r2SCAN run on Pd4Zr3Sb4 (space group #6) finished: C11 = 144 GPa, C12 = 86.8 GPa, C13 = 77.7 GPa, C22 = 156 GPa, C23 = 99.8 GPa, C33 = 209 GPa
r2SCAN+rVV10 run on orthorhombic perovskite-structured SrHfO3 (001) with an Au (111) overlayer (remark: this method failed a lab check: a work of adhesion's change between two substrates) finished: ideal work of separation (W_sep) = 0.850 J/m2, metal–substrate work of adhesion W_a (not exceeding 2σ_metal) = 0.853 J/m2, equilibrium wetting angle θ_eq = 108 °
r2SCAN run on SrAg2SiSeS3 (space group P1) finished: hull distance = 16 meV atom⁻¹, cohesive energy = 3.93 eV per atom, mass density = 4.61 g/cc
HSE06 run on VKF2Cl2 (space group #123) finished: net magnetization = 0.33 μB/atom
GFN1-xTB (tight binding) run on ordered InP0.5As0.5 (space group #160), biaxial ε_∥ = +3%, (0001) plane finished: lowest Γ-point phonon frequency excluding acoustic modes (imaginary reported as negative) = 21.51 cm^-1
r2SCAN run on Na3SF (space group #62) finished: hole effective mass along the a axis = 1.3 m_e, hole effective mass along the c axis = 1.4 m_e, m_h* along b = 5.6 m_e
r2SCAN+rVV10 run on GaSe2 (space group P1), at 300 K finished: intragranular κ_lat along the a axis (grain size 100 nm) = 4.5 W/m·K, lattice thermal conductivity along the b axis within a single 100 nm grain = 1.5 W/m·K, lattice thermal conductivity κ_L of an individual 100 nm crystallite along the c axis = 1.9 W/m·K
r2SCAN run on Ni3La2Si6 (space group #65) finished: C11 = 232 GPa, C12 = 84.9 GPa, C13 = 62.3 GPa, C22 = 248 GPa, C23 = 82.0 GPa, C33 = 199 GPa
r2SCAN run on Pt3W (space group #139) finished: product of resistivity and electron mean free path along the least favourable axis = 16.3 ×10⁻¹⁶ Ω m²
r2SCAN run on A15 Nb3Sn (space group Pm-3n), (211) surface finished: surface energy σ = 1.97 J/m2
r2SCAN run on VCo5Ga2 (space group I4/mmm) finished: d(log moment)/d(log volume) = 1.17, bulk modulus = 183 GPa
r2SCAN run on KCr3Se3 (space group P63/m), at 600 K finished: percentage ratio of third-order to harmonic forces under classical thermal sampling = 30, four-phonon share of heat-carrying phonon scattering in per cent = 25, off-diagonal contribution to lattice thermal conductivity in percent = 13
r2SCAN run on Mg4HgSe2Te3 (space group Imm2) finished: lowest Γ-point phonon frequency excluding acoustic modes (imaginary reported as negative) = 22.43 cm^-1
HSE06 run on BiBa3As4 (space group #71) finished: atomic volume = 33.7 A^3/atom
r2SCAN run on Y2GeMoO8 (space group I-4) finished: max. EO coefficient r_ij = 3.37 pm/V, largest EO figure of merit n³r = 30.2 pm/V, maximum electro-optic figure of merit n³r/ε (ε along the field) = 1.88 pm/V
r2SCAN run on PdRuLa4 (space group #15) finished: ruthenium electric field gradient (V_zz) = 11.2 ×10²¹ V/m², quadrupole asymmetry parameter for ruthenium = 0.35, absolute value of eQV_zz/h at the ruthenium nucleus = 124 MHz, highest zero-field quadrupole resonance frequency of the Ru nuclei = 36.4 MHz, palladium electric field gradient (V_zz) = 12.3 ×10²¹ V/m², quadrupole asymmetry parameter for palladium = 0.42